Calculated properties

TaMoPt2 [P4/mmm] | r2SCAN | mean imaginary dielectric constant ε₂ due to interband transitions at wavelengths of 800 to 2500 nm 39
Y4GaPTe2 [P2/m] | r2SCAN+rVV10 | mean imaginary dielectric constant ε₂ due to interband transitions at wavelengths of 800 to 2500 nm 18
ZrPd3 [P6_3/mmc] | r2SCAN | mean imaginary dielectric constant ε₂ due to interband transitions at wavelengths of 800 to 2500 nm 18
Ti2MnCu [P4/mmm] | r2SCAN | mean imaginary dielectric constant ε₂ due to interband transitions at wavelengths of 800 to 2500 nm 22
La3Ir2 [R-3c] | r2SCAN | mean imaginary dielectric constant ε₂ due to interband transitions at wavelengths of 800 to 2500 nm 27
CaCr4O8 [R-3m] | r2SCAN+U | mean imaginary dielectric constant ε₂ due to interband transitions at wavelengths of 800 to 2500 nm 2.6
MoNiP [Pnma] | r2SCAN | mean imaginary dielectric constant ε₂ due to interband transitions at wavelengths of 800 to 2500 nm 33
Y3MgCo2 [P4/mmm] | r2SCAN | mean imaginary dielectric constant ε₂ due to interband transitions at wavelengths of 800 to 2500 nm 24
TiPd12In3 [P4/mmm] | r2SCAN | mean imaginary dielectric constant ε₂ due to interband transitions at wavelengths of 800 to 2500 nm 40
BaAu4Si2 [Cmmm] | r2SCAN | mean imaginary dielectric constant ε₂ due to interband transitions at wavelengths of 800 to 2500 nm 18
Sc4CuZn2Al [R-3m] | r2SCAN | mean imaginary dielectric constant ε₂ due to interband transitions at wavelengths of 800 to 2500 nm 15
Y6Si2AsS3 [C2/m] | r2SCAN | mean imaginary dielectric constant ε₂ due to interband transitions at wavelengths of 800 to 2500 nm 6.3